First-principles data

| crystal | space group | theory | result |
|---|---|---|---|
| NaC4Bi2 | P21/m | r2SCAN+rVV10 | unit-cell volume (14 atoms) 265.3 Å³ |
| Cu3TeS3F | R3m | r2SCAN | unit-cell volume (hexagonal axes) 443.5 Å³; number of atoms in the cell 24 |
| U2Li3N5 | Cmmm | PBE | unit-cell volume 264.8 Å³; number of atoms in the cell 20 |
| Al4NiTi | Amm2 | r2SCAN+rVV10 | unit-cell volume (12 atoms) 171.9 Å³ |
| D03 Mg3La | - | PBE | unit-cell volume (16 atoms) 423.4 Å³ |
| CrNa2Br4 | C2/m | r2SCAN+rVV10 | unit-cell volume (Z = 2) 386.3 Å³; volume per atom 27.59 Å³ |
| Ga2TiHfZr8 | I4/mmm | r2SCAN | unit-cell volume 511.3 Å³; number of atoms in the cell 24 |
| Ti2BN | Cmcm | PET-OMat-S (machine-learned potential) | unit-cell volume 163.0 Å³; number of atoms in the cell 16 |